Simulation summary

Compound, Symmetry, Functional, Result
BaMg2In2, I4/mmm, r²SCAN, Ba 5p PDOS per atom integrated over occupied states 6.0; normalized first moment of the occupied Ba 5p projected density of states about EF -13.75 eV; In 5s PDOS per atom integrated over occupied states 1.5; normalized first moment of the occupied In 5s projected density of states about EF -5.43 eV; In 5p PDOS per atom integrated over occupied states 3.2; normalized first moment of the occupied In 5p projected density of states about EF -1.50 eV
TaRuRhAl, F-43m, r²SCAN, Al 3p PDOS per atom integrated over occupied states 2.2; normalized first moment of the occupied Al 3p projected density of states about EF -4.45 eV